First-principles data

Within r2SCAN, Ga (space group Cmce) is found to have a formation enthalpy of 0.00 eV atom⁻¹.
Co4Ga3Ge (space group R3) was studied in r2SCAN, where its formation enthalpy equals -0.12 eV atom⁻¹.
LaZn₃Ga (space group I4mm) was studied in r2SCAN, where its formation enthalpy equals -0.50 eV atom⁻¹.
Within r²SCAN+rVV10, RbLaPo₂ (space group R3̄m) is found to have a formation enthalpy of -1.49 eV atom⁻¹.
Within r2SCAN, Hf₂TiNi₂Pd₂As₄ (space group Pm) is found to have a formation enthalpy of -0.78 eV atom⁻¹.
Within PBEsol, SrLaCu₂Sb₂ (space group P3̄m1) is found to have a formation enthalpy of -0.76 eV atom⁻¹.
Within HSE06+D3, FeGe(OH)₆ (space group P1) (remark: D3 may have made this false) is found to have a formation enthalpy of -1.34 eV atom⁻¹.
Within WC, CaMnAu₂ (space group Fm3̄m) is found to have a formation enthalpy of -0.26 eV atom⁻¹.
Within r²SCAN+D3(BJ), TaSn2Se6 (space group C2/m) is found to have a formation enthalpy of -0.56 eV atom⁻¹.
Within r2SCAN, Hf₆RuAs₂ (space group P6̄2m) is found to have a formation enthalpy of -0.73 eV atom⁻¹.
Ag₄PtSe₃ (space group C2/c) was studied in r²SCAN+rVV10, where its formation enthalpy equals -0.14 eV atom⁻¹.
Within r2SCAN, V₂F₇ (space group Pbcn) is found to have a formation enthalpy of -3.18 eV atom⁻¹.
Within r2SCAN, PbZrF8 (space group I-4m2) is found to have a formation enthalpy of -3.03 eV atom⁻¹.
Ca2RhZn (space group P21/m) was studied in r2SCAN, where its formation enthalpy equals -0.42 eV atom⁻¹.
CsRbCaH₄ (space group I4mm) was studied in PBEsol, where its formation enthalpy equals -0.36 eV atom⁻¹.
Within r2SCAN, Sc₄Si₃ (space group Pnma) is found to have a formation enthalpy of -0.80 eV atom⁻¹.
Within r²SCAN+rVV10, AuScTe₂ (space group P2₁/c) is found to have a formation enthalpy of -0.84 eV atom⁻¹.
Ru₂CoAl (space group P4/mmm) was studied in PET-OMat-S (machine-learned potential), where its formation enthalpy equals -0.17 eV atom⁻¹.
Within PET-OMat-S (machine-learned potential), Ta5V3N6 (space group C2/m) is found to have a formation enthalpy of -0.96 eV atom⁻¹.
Within r2SCAN, epsilon-NbN (space group P63/mmc) is found to have a formation enthalpy of -1.09 eV atom⁻¹. Measurements on NbN (hexagonal) find a formation enthalpy of -55.9 kcal/mol, or -1.21 eV/atom (298 K).
Within r2SCAN, YPd₅P (space group P4/mmm) is found to have a formation enthalpy of -0.78 eV atom⁻¹.
Within PBEsol, Ta₂NbW₆Al₃ (space group Immm) is found to have a formation enthalpy of 0.14 eV atom⁻¹.
LaYSiS₅ (space group C2/c) was studied in r²SCAN+rVV10, where its formation enthalpy equals -1.83 eV atom⁻¹.
Within r2SCAN, In3GaAs3Sb (space group P4/mmm) is found to have a formation enthalpy of -0.04 eV atom⁻¹.
Ca8Sb5P (space group I-4) was studied in r²SCAN+rVV10, where its formation enthalpy equals -1.19 eV atom⁻¹.
FeSi-type OsSi was studied in r²SCAN+D4, where its formation enthalpy equals -0.40 eV atom⁻¹. In the lab, it shows a formation enthalpy of -65.2 kJ/mol (298 K).
Y3As2Te (space group P-3m1) was studied in r²SCAN+rVV10, where its formation enthalpy equals -1.81 eV atom⁻¹.
Within r2SCAN, CrPd₃Au (space group C2/c) is found to have a formation enthalpy of -0.15 eV atom⁻¹.
NaNbO₃ (space group I4/m) was studied in r2SCAN, where its formation enthalpy equals -2.60 eV atom⁻¹. Experimentally, NaNbO3 (orthorhombic, Pbcm) has a formation enthalpy of -1287 kJ/mol (298 K).
GaAl₂Se₃ (space group C2/m) was studied in LDA (remark: doubtful: it includes the strain energy of another functional's geometry), where its formation enthalpy equals -0.63 eV atom⁻¹.
Within r2SCAN, As₄SSe₅ (space group C2/m) is found to have a formation enthalpy of -0.04 eV atom⁻¹.
Within AM05, In₂Ga₃P₃As₂ (space group R3m) is found to have a formation enthalpy of -0.27 eV atom⁻¹.